First-principles data

r2SCAN meta-GGA predicts that TiNiGe (P3m1) has a total spin moment of 0.00 μB/formula unit.